BaMg30FeO32 (P4/mmm, #123) was studied in r²SCAN+U, where its volume equals 9.8 Å³/atom.
Within r2SCAN meta-GGA, SrTaH7 (P21/m) is found to have a volume of 9.9 Å³/atom.
LaRh2In5 (Immm, #71) was studied in r2SCAN meta-GGA, where its volume equals 22.6 Å³/atom.
Pt7Ag4 (C2/m, #12) was studied in r2SCAN meta-GGA, where its volume equals 15.9 Å³/atom.
MgNiGe3As4 (P-1, #2) was studied in r²SCAN+rVV10, where its volume equals 21.0 Å³/atom.
W2MoS6 (Cm, #8) ((001)-plane biaxial strain: +2.4%) was studied in GFN1-xTB (tight binding) (remark: doubtful: it relaxed to a cell whose proportions differ from the given one's by over 8%), where its volume equals 17.8 Å³/atom.
Within r²SCAN+U, Cs4TlNp3O12 (I4/mmm, #139) is found to have a volume of 18.1 Å³/atom.
Within r²SCAN+rVV10, C12H19N3O3 (P21, #4) is found to have a volume of 8.6 Å³/atom.